VCdF6 [No. 225], spins alternating (001) planes | r²SCAN | largest spin moment on one atom: 0.947 μB
Cr2PdO6 [No. 58] | r2SCAN+U | mean spins with what they induce (Cr): 2 μB
Al4CaS7 [No. 31] | r²SCAN | elastic constant (C11): 51.6 GPa | elastic constant (C12): 12.7 GPa | elastic constant (C13): 6.4 GPa | elastic constant (C22): 57.9 GPa | elastic constant (C23): -0.1 GPa | elastic constant (C33): 51.0 GPa
amorphous Te-Si-Sb (14 at.% Si and 7 at.% Sb, balance Te) | HSE06 (remark: a learned potential made the glass) | theoretical gap without tail states: 1.403 eV
Mn3Rh4Ge [R-3m] | r²SCAN | bulk modulus: 175 GPa
TiAu2K2Se4 [No. 21], on the lattice of K2Ag2TiSe4 | B3PW91 | theoretical smallest direct gap: 2.581 eV | median energy of the optical transitions: 5.692 eV
Pb2OSe [No. 129] | G0W0 from r2SCAN (with r2SCAN's spin-orbit coupling added) | theoretical least direct gap by G0W0 with spin-orbit coupling: 1.36 eV | theoretical excess of the least direct gap over the band gap by G0W0 with spin-orbit coupling: 0.00 eV
V2PaBiO8 [No. 119] | r²SCAN | net magnetic moment: 0.17 μB per atom
LaBiCu2O2S2 [P4mm], F on O's site | HSE06 (remark: further charges may be stable) | transition level above valence band (+1/0): 1.42 eV | transition level below conduction band (+1/0): 0.00 eV
AlPd9La2 [No. 65] | r²SCAN | absorption of a small sphere in water (400 to 700 nm): 16 μm²/μm³ | absorption of a small sphere in water (700 to 1350 nm): 4.3 μm²/μm³
AlGd2Ge2 [No. 15] | r²SCAN | formation energy: -0.79 eV per atom
TlAu6La2 [No. 164] | HISS (remark: without LO-TO splitting) | highest zone-center phonon frequency: 137 cm⁻¹
ScSbTe3 [No. 62], substitutional Cr impurity at the Sc site | r2SCAN+rVV10 with HSE06 band edges | zero phonon line (hole capture at charge -1): 0.99 eV | relaxation energy (hole capture at charge -1): 0.25 eV | mean phonon energy (hole capture at charge -1): 12 meV | lower bound on the Huang Rhys factor (hole capture at charge -1): 20.2 | classical barrier to nonradiative capture (hole capture at charge -1): 0.56 eV | emission peak if radiative (hole capture at charge -1): 0.74 eV
BaSbBr [P21/m] | r2SCAN+rVV10 | formation energy: -1.76 eV per atom
IrMnBaO6 [No. 149] | r2SCAN+U | hole mass (in the ab plane): 2.0 m_e | hole mass (along c): 43 m_e
IrK2Cl2Br4 [No. 139] | BLYP (remark: doubtful: the smearing may have much effect on the result) | net magnetic moment: 0.02 μB per atom